Simulation summary

SnGa2CuSr (Imm2)
functional: MGGAC
calculated bandgap energy: 0.00 eV

Al2Ca5Si3O14 (C2/c)
functional: r2SCAN
G: 102 GPa
E-modulus: 256 GPa
Poisson's ratio σ: 0.25
calculated density: 3.74 g cm⁻³
incompressibility K: 172 GPa
universal anisotropic index: 0.48

3R-MoS2 (R3m), I substituting for S (site 2 of 2), 1 in 32
functional: rVV10
net spin magnetic moment per cell: 1 μB
maximum local spin moment: 0.186 μB

beta-NaFeO2-type SnMgN2, native N interstitial, in equilibrium with the phases into which the crystal would decompose
functional: r2SCAN with HSE06 band edges
remark: further charges may be stable
formation energy for EF in the middle of the band gap: 3.17 eV

Ti3ZrAs2P2 (P3m1)
functional: r2SCAN
avg. Im ε_inter for λ from 800 to 2500 nm: 34

Cr3Ag2SbS8 (R-3m)
functional: r2SCAN
pressure coefficient of the band gap dE_g/dP: 5.5 meV/GPa
calculated dE_g/d ln V: -0.45 eV
calculated dE_g^dir/d ln V: -0.45 eV
d ln μ/d ln V of the magnetic moment μ: 0.50
incompressibility K: 82.9 GPa

BeSiAsP (I212121)
functional: HSE06 + spin-orbit coupling
Seebeck coefficient at zero doping and T = 900 K: -15 μV/K

MnSrK2F6 (P21/c)
functional: r2SCAN+U
average Bader charge of K: 0.89 e
average Bader charge of Sr: 1.69 e
average Bader charge of Mn: 1.64 e
average Bader charge of F: -0.85 e